With r2SCAN+rVV10, we obtain for clinopyroxene CaFeSi2O6 (remark: in its own antiferromagnetic order) a net moment per formula unit of 0.00 μB.
Calculations on B2O3 (Fmm2) with r2SCAN meta-GGA yield a total spin moment of 0.00 μB/formula unit.
Calculations on TiV2SnS8 (P2/m) with DFT-LDA (remark: another spin order may be lower) yield a total spin moment per formula unit of 1.70 μB.
Calculations on Ga3AlN4 (Cm) with r2SCAN meta-GGA yield a total spin moment per formula unit of 0.00 μB.